First-principles data

## monoclinic La4Bi2SbAs in P2/m
r²SCAN+rVV10 results
ε″ (interband, 3 eV): 11
ε″ (interband, 5 eV): 10

## orthorhombic MgAu4Ga in Cmmm
r2SCAN results
ε″ (interband, 0.5 eV): 39
ε″ (interband, 0.75 eV): 41
ε″ (interband, 1 eV): 34
ε″ (interband, 1.25 eV): 25
ε″ (interband, 1.5 eV): 17
ε″ (interband, 2 eV): 12

## orthorhombic Mg2Au8Ga in Immm
r2SCAN results
ε″ (interband, 3 eV): 7.3
ε″ (interband, 5 eV): 4.2

## YZrSb2 in R-3m
r²SCAN+rVV10 results
ε″ (interband, 0.5 eV): 16
ε″ (interband, 0.75 eV): 14
ε″ (interband, 1 eV): 11
ε″ (interband, 1.25 eV): 10
ε″ (interband, 1.5 eV): 11
ε″ (interband, 2 eV): 12

## Pd2Sn4Sb in R-3m
r2SCAN results
ε″ (interband, 3 eV): 8.0
ε″ (interband, 5 eV): 6.1

## hcp copper
r2SCAN results
ε″ (interband, 3 eV): 7.5
ε″ (interband, 5 eV): 6.0

## tetragonal BaAu4In3 in P4/mmm
r2SCAN results
ε″ (interband, 3 eV): 4.6
ε″ (interband, 5 eV): 4.7

## monoclinic LaY2ScAs4 in P2/m
r²SCAN+rVV10 results
ε″ (interband, 0.5 eV): 1.2
ε″ (interband, 0.75 eV): 4.4
ε″ (interband, 1 eV): 9.6
ε″ (interband, 1.25 eV): 12
ε″ (interband, 1.5 eV): 13
ε″ (interband, 2 eV): 10

## cubic Ba2CaBiO6 in Fm-3m
r2SCAN results
ε″ (interband, 3 eV): 0.01
ε″ (interband, 5 eV): 1.1

## tetragonal La2Zn4GaGe3 in P-4m2
r2SCAN results
ε″ (interband, 0.5 eV): 41
ε″ (interband, 0.75 eV): 41
ε″ (interband, 1 eV): 34
ε″ (interband, 1.25 eV): 33
ε″ (interband, 1.5 eV): 29
ε″ (interband, 2 eV): 25

## cubic ZrRhZnIn in F-43m
r2SCAN results
ε″ (interband, 0.5 eV): 0.20
ε″ (interband, 0.75 eV): 0.10
ε″ (interband, 1 eV): 22
ε″ (interband, 1.25 eV): 52
ε″ (interband, 1.5 eV): 45
ε″ (interband, 2 eV): 17

## monoclinic Cu3Ga2 in C2/m
r2SCAN results
ε″ (interband, 0.5 eV): 58
ε″ (interband, 0.75 eV): 39
ε″ (interband, 1 eV): 26
ε″ (interband, 1.25 eV): 26
ε″ (interband, 1.5 eV): 23
ε″ (interband, 2 eV): 16

## rhombohedral Sr4MgGa2 in R-3m
r2SCAN results
ε″ (interband, 3 eV): 6.1
ε″ (interband, 5 eV): 3.1

## orthorhombic AcRh2Si in Cmcm
r2SCAN results
ε″ (interband, 0.5 eV): 36
ε″ (interband, 0.75 eV): 33
ε″ (interband, 1 eV): 29
ε″ (interband, 1.25 eV): 31
ε″ (interband, 1.5 eV): 25
ε″ (interband, 2 eV): 19

## monoclinic Ca2Al5 in C2/m
r2SCAN results
ε″ (interband, 0.5 eV): 48
ε″ (interband, 0.75 eV): 46
ε″ (interband, 1 eV): 31
ε″ (interband, 1.25 eV): 30
ε″ (interband, 1.5 eV): 26
ε″ (interband, 2 eV): 29

## hexagonal Ca2Ni12P7 in P-6
r2SCAN results
ε″ (interband, 3 eV): 8.5
ε″ (interband, 5 eV): 6.7